Calculated properties

GaN–amorphous Ti<sub>0.6</sub>Be<sub>0.4</sub>O<sub>1.37</sub>N<sub>0.15</sub> interface by r2SCAN with hybrid band edges (remark: a learned potential made the glass; this method failed a lab check: barrier for electrons) -> band offset CBM(insulator) − CBM(semiconductor) 0.596 eV
interface between ZrSi<sub>2</sub> and Si (100), with N segregation by r2SCAN with HSE06 band edges (remark: this method failed its lab check) -> E<sub>c</sub> − E<sub>F</sub> at the interface 0.41 eV, E<sub>F</sub> − E<sub>v</sub> at the interface 0.71 eV